Simulation summary

- orthorhombic LiSrTl₄ (Cmcm): r2SCAN volume of the unit cell (24 atoms) 658.3 Å³
- hexagonal CaCoOTe (P6₃mc): r²SCAN+rVV10 volume of the unit cell 162.2 Å³, number of formula units Z 2
- AlVO4 (P-1): r2SCAN volume of the unit cell (Z = 6) 424.4 Å³
- tetragonal Hf₃MoRu₂ (P4/mmm): SCAN volume of the unit cell (6 atoms) 101.0 Å³
- L12 YPd3 (Pm-3m): vdW-DF2 volume of the unit cell 77.00 Å³, number of formula units Z 1, volume per atom 19.25 Å³
- PtPN (P213): HSE06 volume of the unit cell 144.6 Å³, number of formula units Z 4, volume per atom 12.05 Å³
- orthorhombic K₃TaNb₂O₉ (Amm2): PBE volume of the unit cell (Z = 2) 398.8 Å³, volume per atom 13.29 Å³
- Pd2AgZn (Fm-3m): HISS volume of the unit cell (Z = 4) 243.4 Å³
- monoclinic Nb₂Mo₈Ga (C2/m): r2SCAN volume of the unit cell 350.5 Å³, number of formula units Z 2, volume per atom 15.93 Å³
- orthorhombic Cs₂Pt₃S₄ (Fmmm): r²SCAN+rVV10 volume of the unit cell 943.6 Å³, number of formula units Z 4
- delta′-niobium mononitride (P6₃/mmc): r2SCAN volume of the unit cell 42.61 Å³, number of formula units Z 2, volume per atom 10.65 Å³
- rhombohedral TiTaRuCo₃ (R3m): r2SCAN volume of the unit cell (hexagonal axes, Z = 3) 231.9 Å³
- hexagonal ZrTiSi (P-62m): SevenNet-l3i5 (machine-learned potential) volume of the unit cell 159.2 Å³, number of atoms in the cell 9
- tetragonal MoCuZn₂ (P4/mmm): r2SCAN volume of the unit cell 54.24 Å³, number of atoms in the cell 4
- tetragonal ThRu₂Si₂ (I4/mmm): r2SCAN volume of the unit cell (Z = 2) 172.6 Å³, volume per atom 17.26 Å³
- CuPt (R-3m): SevenNet-l3i5 (machine-learned potential) volume of the unit cell (hexagonal axes) 167.1 Å³, number of atoms in the cell 12
- tetragonal PbBi₄Sb₄Se (I4): r²SCAN+rVV10 volume of the unit cell (Z = 2) 639.6 Å³
- orthorhombic lanthanum tantalum oxynitride (LaTaON₂) (Imma): r²SCAN+rVV10 volume of the unit cell 261.8 Å³, number of atoms in the cell 20
- rutile stannic oxide (P4₂/mnm): rSCAN volume of the unit cell 72.21 Å³, number of formula units Z 2
- cubic cadmium polonide (CdPo) (F-43m): PET-MAD-S 1.6 (machine-learned potential) volume of the unit cell 304.1 Å³, number of formula units Z 4
- tetragonal Pt₂Cu (I4/mcm): EAM (force field) volume of the unit cell 164.3 Å³, number of formula units Z 4
- orthorhombic Cu₃SbSe₄ (Pmm2): r2SCAN volume of the unit cell (Z = 1) 182.9 Å³
- tetragonal indium germanate (In₂Ge₂O₇) (P4₃2₁2): MACE-MPA-0 (machine-learned potential) volume of the unit cell (44 atoms) 552.7 Å³
- tetragonal LiCuIn₂Se₄ (I-4): PET-OMAD-S (machine-learned potential) volume of the unit cell 397.3 Å³, number of formula units Z 2
- LaGe (Pnma): PBEsol volume of the unit cell (8 atoms) 207.1 Å³
- Pd3PtO2Cl4 (C2/m): MACE-MPA-0 (machine-learned potential) volume of the unit cell (Z = 2) 442.0 Å³, volume per atom 22.10 Å³
- Mg2ZrSnO6 (Fm-3m): PBEsol volume of the unit cell 523.2 Å³, number of formula units Z 4
- CdHgTe2 (R3m): Stillinger-Weber (force field) volume of the unit cell (hexagonal axes, 24 atoms) 812.2 Å³, volume per atom 33.84 Å³
- hexagonal Zr₆RuSi₂ (P-62m): HSE06 volume of the unit cell (9 atoms) 175.7 Å³, volume per atom 19.52 Å³
- cubic Mg₃TiIr₂ (Fd-3m): r2SCAN volume of the unit cell 1679 Å³, number of formula units Z 16
- rhombohedral Cs₃GaF₆ (R-3): r2SCAN volume of the unit cell (hexagonal axes, 30 atoms) 620.7 Å³
- fluorite-type PtSn₂: r2SCAN volume of the unit cell 272.7 Å³, number of atoms in the cell 12